Compound & Symmetry & Method & Result \\
\hline
LuNi₄B & P6/mmm & DFT (r2SCAN) & perceptual lightness L* 83; a* coordinate in CIELAB color space 0.00; CIELAB b* 2; colour coordinate C* (CIELAB) 2 \\
LaZnSbO & P4/nmm & DFT (r2SCAN) & NN La–O separation 2.41 Å; NN Zn–Sb separation 2.71 Å \\